Compound & Space group & System & Theory & Result \\
\hline
zinc-blende BeS & F-43m & Be monovacancy (V_Be) & r2SCAN with HSE06 band edges & FWHM at room temperature of the luminescence from electron capture by a centre of charge -1 0.41 eV \\
TaGaSr2O6 & C2/m & at 600 K & r2SCAN & lattice contribution to the thermal conductivity 2.6 W/(m K); lattice thermal conductivity κl in the absence of isotopic disorder 2.6 W/(m K); lattice thermal conductivity at a crystallite size of 100 nm 2.5 W/(m K); lattice heat diffusivity 0.82 mm²/s; volumetric heat capacity at constant volume 3.17 MJ/(m³ K); heat-capacity-weighted anharmonic linewidth (% of frequency) 7.0 \\